DFT results

Crystal  Symmetry  System  Theory  Result
CaLa₄Y₃S₈  R3̄m, No. 166  -  r2SCAN  mean interband ε2 from 800 to 2500 nm 7.8
ScInSe3  Cmc21  -  AMSET without the carriers' screening of phonons (r²SCAN's bands fitted to HSE06's, with spin-orbit coupling)  mobility of electrons at 900 K by AMSET 8 cm²/(V s); peak power factor with electrons at 900 K by AMSET 12.8 μW/(cm K²); Seebeck coefficient with 10¹⁹ electrons per cm³ at 900 K by AMSET -494 μV/K; peak figure of merit with electrons at 900 K for an assumed lattice 0.83; mobility of electrons at 900 K by AMSET along the second-best axis 5 cm²/(V s); rate at which polar phonons scatter electrons in the pure crystal at 900 K 292.6 per ps
YRu₄P₁₂  Im3̄, No. 204  2p core orbital of phosphorus, reference: CoP, in space group 62  r2SCAN  binding energy from the Fermi level 128.39 eV; binding energy shift -1.11 eV; initial state part of the shift -1.20 eV; screening part of the shift 0.08 eV
InSe₃  P1, No. 1  -  r²SCAN and r²SCAN+rVV10  refractive indices for light polarised (at θ = 83° from z and φ = −29° from x) 2.655; refractive indices for light polarised (at θ = 77° from z and φ = −121° from x) 2.785; refractive indices for light polarised (at θ = 15° from z and φ = 89° from x) 3.080